{"compound": "monoclinic At2 Cl1", "space_group": "#5", "method": "rVV10", "density [g/cm^3]": 6.343, "mean NN distance [Å]": 2.797, "unit-cell edge length a [Å]": 7.389, "unit-cell parameter b [Å]": 4.767, "c [Å]": 13.68, "β (conventional cell) [°]": 98.26}
{"compound": "orthorhombic Ni4 Pd5", "space_group": "#71", "method": "r2SCAN+rVV10", "density [g/cm^3]": 10.82, "formation energy with respect to competing phases [meV/atom]": 33, "atomisation energy per atom [eV atom⁻¹]": 4.64, "density of states at the Fermi energy [per eV per atom]": 0.96}